| formula | symmetry | method | polycrystalline longitudinal sound velocity [km s⁻¹] | polycrystalline shear wave velocity vs [km s⁻¹] | Debye temperature θD calculated from elastic constants [K] |
|---|---|---|---|---|---|
| Cd2Ge2AsP3 | C2 | r²SCAN, from the elastic constants | 4.98 | 2.76 | 318 |